DFT results

With DFT (r2SCAN), we obtain for a (001)-oriented surface of ZrNb2C3 (No. 129) an electron work function of 3.6 eV.
Calculations on a (111)-oriented surface of Ni6SiAs (No. 63) (no spin) with DFT (r2SCAN) yield an electron work function of 4.9 eV.
Calculations on the (510) surface of Pd3Au7 (C2/m) with DFT (r2SCAN) yield an electron work function of 5.2 eV.
With r²SCAN+rVV10, we obtain for a (100)-oriented surface of La3MgO (No. 221) (LaMg-terminated, with La2O beneath) an electron work function of 2.8 eV.
With DFT (r2SCAN), we obtain for a (11-2)-oriented surface of ScAgAu3 (No. 8) (ScAgAu3-terminated, with ScAgAu3 beneath) an electron work function of 4.5 eV.
Calculations on a (100)-oriented surface of EuB6 (No. 221) (terminated by a half layer of Eu, with B beneath) with DFT (r2SCAN) yield an electron work function of 2.7 eV. In experiments on EuB6 (Pm-3m), the work function is 4.9 eV (thermionic emission).
With vdW-DF3-opt2, we obtain for a (100)-oriented surface of CaPt2GeSi (No. 129) (12.7 Å film) an electron work function of 4.2 eV.
With DFT-PBEsol, we obtain for the (10-10) surface of Li4SrBi2 (R-3m) (4.1 Å film) (remark: doubtful) an electron work function of 2.8 eV.
With DFT (r2SCAN), we obtain for the (10-12) surface of Mg9Si5 (P63/m) an electron work function of 4.2 eV.
Calculations on a (001)-oriented surface of YbPdIn2 (No. 63) (In-terminated, with YbPd beneath) with DFT (r2SCAN) yield an electron work function of 4.2 eV.
With DFT (r2SCAN), we obtain for the (111) surface of Fe2TiSi (Fm-3m) (ending in Fe over Si) an electron work function of 4.0 eV.
With hybrid DFT (HSE06), we obtain for a (110)-oriented surface of Ti3TaIn2 (No. 123) (9.3 Å film) an electron work function of 4.6 eV.
With hybrid DFT (HSE06), we obtain for a (0001)-oriented surface of Zn4Al (No. 166) (10.9 Å film) an electron work function of 4.3 eV.
Calculations on the (11-20) surface of Ta2Mo (P-3m1) (9.1 Å film) with hybrid DFT (HSE06) yield an electron work function of 4.8 eV.
Calculations on the (101) surface of Zr4TiAgIn2 (I4/mcm) with DFT (r2SCAN) yield an electron work function of 3.8 eV.
With hybrid DFT (HSE06), we obtain for a (100)-oriented surface of Ta4In (No. 12) (13.5 Å film) an electron work function of 4.3 eV.
With WC, we obtain for the (110) surface of Ca4ZnAl (P4/mmm) (13.0 Å film) an electron work function of 3.0 eV.
With r²SCAN+rVV10, we obtain for a (110)-oriented surface of Zr4VN4 (No. 87) (9.8 Å film) an electron work function of 2.7 eV.
Calculations on a (010)-oriented surface of HfTi2O (No. 65) (Ti-terminated, with Ti beneath) with DFT (r2SCAN) yield an electron work function of 3.5 eV.
With DFT (r2SCAN), we obtain for the (10-10) surface of LaPd5 (P6/mmm) (ending in Pd over 2 Pd) an electron work function of 5.2 eV.
Calculations on the (001) surface of PrAlGe (I41md) (ending in half a plane of Pr over Al) with DFT (r2SCAN) yield an electron work function of 3.2 eV.
With DFT-PBEsol, we obtain for a (100)-oriented surface of CaPtSiGe2 (No. 107) (13.1 Å film) an electron work function of 4.2 eV.
Calculations on the (110) surface of Pt (I4/mmm) (7.1 Å film) with DFT-PBEsol yield an electron work function of 5.8 eV. Measurements on Pt (Fm-3m) find a work function of 5.84 eV (single crystal, (110) face, field emission).
Calculations on a (010)-oriented surface of YPdGe (No. 44) (terminated by a half layer of Y, with Pd beneath) with DFT (r2SCAN) yield an electron work function of 2.4 eV.
With DFT (r2SCAN), we obtain for the (101) surface of Ni4SiB (P4/nbm) (no spin) an electron work function of 4.9 eV.
Calculations on a (100)-oriented surface of CuAl2-type FeGe2 (8.7 Å film) with DFT-PBEsol yield an electron work function of 4.8 eV.
With DFT (r2SCAN), we obtain for a (010)-oriented surface of V3CSe (No. 63) an electron work function of 4.6 eV.
With DFT-PBEsol, we obtain for a (001)-oriented surface of CoTi2S4 (No. 12) (15.3 Å film) an electron work function of 5.0 eV.
Calculations on a slab cut parallel to the (110) plane of Ti4AlSb (about 10 Å thick (on the ordered crystal's own axes)) with DFT-PBEsol yield an electron work function of 3.1 eV.
Calculations on a (101)-oriented surface of Li2CoIn8 (No. 123) with DFT (r2SCAN) yield an electron work function of 4.0 eV.
With DFT (r2SCAN), we obtain for a (100)-oriented surface of Hf5O2 (No. 15) an electron work function of 3.4 eV.
With DFT (r2SCAN), we obtain for a (130)-oriented surface of Ba3Pt2O7 (No. 9) (terminated by Ba5O (out of Ba6O), with 4 O beneath) an electron work function of 3.5 eV.